Simulation summary

Rb2Ni3PdF12 (space group R-3m); r2SCAN+U; field gradient Vzz (Rb) 1.12 ×10²¹ V/m²; field gradient's asymmetry (Rb) 0.02; quadrupole coupling size (Rb) 3.61 MHz; highest NQR line (Rb) 1.80 MHz; field gradient Vzz (Ni) 7.67 ×10²¹ V/m²; field gradient's asymmetry (Ni) 0.13
MgHgTe2 (space group I-42d), H interstitial defect (H(i)); HSE; transition level above valence band (+1/-1) 1.24 eV; transition level below conduction band (+1/-1) 0.40 eV